DFT results

Task: estimate the DFT-PBE result for InTe-II.
Answer: unit-cell volume (8 atoms) 247.8 Å³ and volume per atom 30.97 Å³

Task: estimate the DFT (LDA) result for Heusler SnMnNi2.
Answer: unit-cell volume (16 atoms) 204.6 Å³

Task: estimate the DFT-r2SCAN result for cubic calcium zinc silicide (Ca2ZnSi) (Fm-3m, cubic).
Answer: unit-cell volume 376.3 Å³ and number of atoms in the cell 16

Task: estimate the DFT-r2SCAN result for hexagonal barium silver phosphide (BaAgP) (P-6m2, hexagonal).
Answer: unit-cell volume 78.50 Å³, number of formula units Z 1 and volume per atom 26.17 Å³

Task: estimate the DFT-r2SCAN result for MoPt3 (P63/mmc).
Answer: unit-cell volume (Z = 2) 122.3 Å³

Q: What does DFT-PBEsol give for monoclinic NbMoCN (Pm, monoclinic)?
A: The unit-cell volume (8 atoms) is 83.43 Å³.

Task: estimate the DFT-PBEsol result for rhombohedral potassium lithium tantalum oxide (KLiTa2O6) (R32, rhombohedral).
Answer: unit-cell volume (hexagonal axes) 358.9 Å³ and number of formula units Z 3

Q: What does DFT-PBE give for orthorhombic titanium niobium nitride (Ti2NbN3) (Immm, orthorhombic)?
A: The unit-cell volume (Z = 2) is 119.9 Å³.

Task: estimate the PET-OMat-S (machine-learned potential) result for hexagonal La2MgP2Te (P-6m2, hexagonal).
Answer: unit-cell volume 206.6 Å³ and number of atoms in the cell 6

Q: What does DFT-r2SCAN give for SrCa2Ni3Si6 (C2/m)?
A: The unit-cell volume (Z = 2) is 430.3 Å³ and the volume per atom is 17.93 Å³.

Q: What does MACE-MPA-0 (machine-learned potential) give for MnSi (F-43m)?
A: The unit-cell volume (Z = 4) is 150.7 Å³.

Task: estimate the r2SCAN+D4 result for monoclinic SbAsSSe2 (Cm, monoclinic).
Answer: unit-cell volume (30 atoms) 751.0 Å³

Task: estimate the DFT-HSE06 result for Ta2PtNiCu2Al2 (P-4m2).
Answer: unit-cell volume (8 atoms) 114.0 Å³ and volume per atom 14.25 Å³

Task: estimate the vdW-DF3-opt2 result for tetragonal MoCdTeO6 (P-421m, tetragonal).
Answer: unit-cell volume (Z = 2) 252.0 Å³

Q: What does DFT-r2SCAN give for trigonal hafnium niobium tungsten nitride (HfNbW2N4) (P3m1, trigonal)?
A: The unit-cell volume is 84.94 Å³ and the number of atoms in the cell is 8.

Task: estimate the r2SCAN+D3(BJ) result for UO2Br (Cmcm).
Answer: unit-cell volume (Z = 4) 333.1 Å³

Q: What does DFT-PBE give for hexagonal NbTaCN (P-6, hexagonal)?
A: The unit-cell volume (Z = 3) is 143.0 Å³ and the volume per atom is 11.92 Å³.

Q: What does optB88-vdW give for hexagonal intermetallic CaGa2 (P63/mmc, hexagonal)?
A: The unit-cell volume is 129.4 Å³, the number of atoms in the cell is 6 and the volume per atom is 21.56 Å³.

Task: estimate the PET-OMat-S (machine-learned potential) result for monoclinic hafnium niobium nickel silicide (Hf2NbNiSi4) (Pm, monoclinic).
Answer: unit-cell volume (8 atoms) 127.8 Å³

Q: What does DFT-PBE give for cubic yttrium thallium nitride (Y3TlN) (Pm-3m, cubic)?
A: The unit-cell volume (5 atoms) is 112.1 Å³.

Q: What does DFT-r2SCAN give for tetragonal SnCs2ClBr5 (I4mm, tetragonal)?
A: The unit-cell volume (Z = 2) is 648.6 Å³ and the volume per atom is 36.04 Å³.

Task: estimate the DFT-r2SCAN result for cubic intermetallic Sc2IrAg (Fm-3m, cubic).
Answer: unit-cell volume 287.4 Å³, number of atoms in the cell 16 and volume per atom 17.96 Å³

Task: estimate the DFT-r2SCAN result for rhombohedral terbium iron oxide (TbFeO3) (R3c, rhombohedral).
Answer: unit-cell volume (hexagonal axes, 30 atoms) 347.4 Å³ and volume per atom 11.58 Å³

Task: estimate the DFT-r2SCAN result for ZrPdIn2 (P4/mmm).
Answer: unit-cell volume 78.60 Å³ and number of formula units Z 1